First-principles data

r2SCAN+U+rVV10 run on FeOF3 (P-1, #2) finished: elastic constant (C44) = 2.7 GPa, elastic constant (C55) = 7.5 GPa, elastic constant (C66) = 22.6 GPa, elastic constant (C14) = -0.9 GPa, elastic constant (C15) = 0.0 GPa, elastic constant (C16) = 0.0 GPa
r2SCAN run on (001) Cu2NiF5 surface (Cmcm, #63), Cu termination above F finished: outer atoms move out from slab middle (Cu) = -0.68 Å
SevenNet-0 (machine-learned potential) run on ordered Sn0.25Si0.375Ge0.375 (Pm, #6), ε_[001] = -1%, uniaxial finished: lowest optical phonon at the zone centre (negative if imaginary) = 51.61 cm⁻¹
HSE06 run on Na2SrNpBr8 (P2/m) finished: calculated band gap = 2.30 eV
r2SCAN+rVV10 run on Rb3CeU2S6 (C2/m, #12) finished: magnetisation = 0.24 T
r2SCAN+U+rVV10 run on NiCo3O8 (R-3m, #166) finished: largest spin moment within a sphere = 1.04 μB
HSE06 run on Na3In3RuO8 (R-3m, #166) finished: calculated band gap = 2.10 eV
HSE06 run on K3SmTb2O6 (C2/m, #12) (remark: 4f levels left out) finished: calculated least direct gap = 5.51 eV
r2SCAN+rVV10 and r2SCAN run on HfZr2S6 (C2/m, #12) finished: mean longitudinal polar phonon = 38 meV
r2SCAN+rVV10 run on Rb3KCdCl6 (R-3c) finished: formation energy = -2.10 eV/atom
r2SCAN with spin–orbit coupling run on CH2N5Rb (Pnma) finished: r2SCAN gap with the coupling = 4.49 eV
r2SCAN+rVV10+SOC run on HfZr3Pb2As2 (P-6m2, #187) (remark: doubtful: it includes the strain energy of another functional's geometry) finished: energy relative to the P3m1 order = 0.020 meV/atom
r2SCAN run on VMo4Al (C2/m, #12) finished: formation energy = -0.12 eV/atom
r2SCAN+rVV10 run on NaInGa2I4 (P2/m, #10) finished: hole mass (at 8° from [101]) = 0.22 m_e, hole mass (across that direction) = 0.21 m_e
r2SCAN run on BaAgAu3 (Cmcm, #63) finished: field gradient Vzz (Ba) = 2.92 ×10²¹ V/m², field gradient's asymmetry (Ba) = 0.04, quadrupole coupling size (Ba) = 16.7 MHz, highest NQR line (Ba) = 8.34 MHz, field gradient Vzz (Ag) = 3.69 ×10²¹ V/m², field gradient's asymmetry (Ag) = 0.59
r2SCAN+U run on LiU3O8 (Amm2, #38), 600 K finished: lattice thermal conductivity = 3.1 W/(m K), isotopically pure lattice thermal conductivity = 3.1 W/(m K), lattice thermal conductivity in 100 nm grains = 2.6 W/(m K), lattice thermal diffusivity = 1.1 mm²/s, isochoric heat capacity = 2.73 MJ/(m³ K), heat capacity weighted anharmonic linewidth percent of frequency = 7.6